When orthorhombic platinum silicide (reactions: hydrogen oxygen reduction, pH: 0) is calculated with RPBE, the limiting potential of hydrogen evolution in RPBE is -0.38 V, the limiting potential of oxygen's reduction to water in RPBE is -1.02 V, the free energy of adsorbed H in RPBE is -0.38 eV and the limiting potential of hydrogen evolution less that of oxygen's reduction to water in RPBE is 0.64 V. When TaMoSi2C4 (P3m1, no. 156) (10% unlike-species pairs, P3m1 ordering) is calculated with PBEsol, the density of states within about 0.4 eV of the Fermi level is 0.381 states/eV per atom and the energy relative to the P3m1 order with 20% unlike pairs is 13.94 meV/atom. We ran r²SCAN+rVV10 on Pmc21 AlInN2(010) [wurtzite (10-10)] on P21/m V2O5(001) and found that its work of separation is 0.645 J/m², its shortest distance across is 2.27 Å and its interface dipole is -2.07 eV. When Ca3PdPt2 (Cmmm, no. 65) is calculated with r2SCAN, the colour CIELAB (L*) is 86, the colour CIELAB (a*) is 1, the colour CIELAB (b*) is 10 and the colour CIELAB (C*) is 10. When NiMn5O12 (C2/m, no. 12) is calculated with r²SCAN+U+rVV10, the Curie temperature is 63 K, the mean field temperature is 131 K, the Curie Weiss temperature is 99 K and the magnon bandwidth is 39 meV. We ran r²SCAN+rVV10 on an orthorhombic CaTiO3(100)/orthorhombic GdAlO3(001) junction and found that its work of separation is 3.22 J/m², its shortest distance across is 1.89 Å and its interface dipole is -0.299 eV. We ran r²SCAN+rVV10 on CsBr2F (P4/mmm, no. 123) and found that its bulk modulus is 21 GPa. When YScCTe (P-6m2, no. 187) is calculated with r2SCAN, the electrons per atom (filled shells, Y 4d) is 2.0, the electrons per atom (filled shells, Sc 3d) is 1.7, the electrons per atom (filled shells, C 2p) is 3.5, the band centre from the Fermi level (filled shells, C 2p) is -1.82 eV, the electrons per atom (filled shells, Te 5s) is 1.7 and the band centre from the Fermi level (filled shells, Te 5s) is -11.62 eV. When ZnRhF6 (P-31c) is calculated with HSE06, the theoretical band gap is 2.26 eV. We ran rVV10 on Pd3In (P63/mmc) and found that its density of states within about 0.4 eV of the Fermi level is 0.837 states/eV per atom. We ran r2SCAN on NaYO2 (sodium yttrium oxide) (C2/c, no. 15) and found that its shear modulus is 64.5 GPa, its Young's modulus is 160 GPa, its Poisson ratio is 0.24, its density is 4.40 g/cm³, its hydrostatic bulk modulus is 95.3 GPa and its universal anisotropy index is 0.60. We ran LAK on Rb2SnClBr5 (I4mm) and found that its median energy of the optical transitions is 8.704 eV. We ran PET-OMat-S (machine-learned potential) on inverse Heusler Fe2NiGa and found that its shear modulus (Hill average) is 74.26 GPa, its Young's modulus (Hill average) is 193.8 GPa, its elastic constant C11 is 208.3 GPa, its elastic constant C12 is 143.8 GPa, its elastic constant C44 is 128.3 GPa and its Poisson's ratio (Hill average) is 0.305. When a tetragonal Ta2Ni(110)/tetragonal SnO2(101) junction is calculated with r²SCAN+rVV10, the shortest distance across is 1.92 Å and the interface dipole is -1.49 eV. We ran r2SCAN on ScHf2Fe (Cmcm, no. 63) and found that its log moment slope with log volume is 2.00 and its hydrostatic bulk modulus is 93.6 GPa. We ran r2SCAN on Ba4Ag2O (P2_1/m, no. 11) and found that its electrons per atom (filled shells, Ba 5p) is 5.9, its band centre from the Fermi level (filled shells, Ba 5p) is -14.36 eV, its electrons per atom (filled shells, Ag 4d) is 9.9, its band centre from the Fermi level (filled shells, Ag 4d) is -4.89 eV, its electrons per atom (filled shells, O 2p) is 5.3 and its band centre from the Fermi level (filled shells, O 2p) is -3.96 eV. When SrGeS2 (P4/mmm, no. 123) is calculated with RPA@r²SCAN, the formation energy is -1.26 eV/atom. We ran r²SCAN+rVV10 on a neutral As-site vacancy in Ba5Sb5As2 (C2/m, no. 12) (μ_As at the As-rich limit) and found that its unrelaxed formation energy is 0.55 eV. We ran PBEsol with the coupling to phonons on Ti4CN3 (R-3m) and found that its Sommerfeld coefficient γ is 10.06 mJ/(mol K²). We ran r²SCAN+U+rVV10 on Tl2Mn3Br8 (C2/m, no. 12) and found that its energy above hull is 49 meV/atom, its density is 4.91 g/cm³ and its formation energy with spin-orbit coupling is -1.103 eV/atom. We ran r2SCAN on Pb2Cd3SeTe4 (I4mm, no. 107) (under an applied pressure of 3 GPa) and found that its density of states within about 0.2 eV of the Fermi level is 0.168 states/eV per atom. When the Fe5Ga2Si(100) surface (I4/mmm, no. 139) is calculated with r2SCAN, the surface energy is 1.73 J/m2. When MgPd2Ga2 (C2/c) is calculated with r2SCAN, the states at the Fermi level is 0.24 per eV per atom. We ran r2SCAN on La2Mo3O12 (lanthanum(III) molybdate) (C2/c, no. 15) (T = 600 K) and found that its frequency below which heat is carried in 100 nm grains (50%) is 46 cm-1 and its frequency below which heat is carried in 100 nm grains (90%) is 355 cm-1.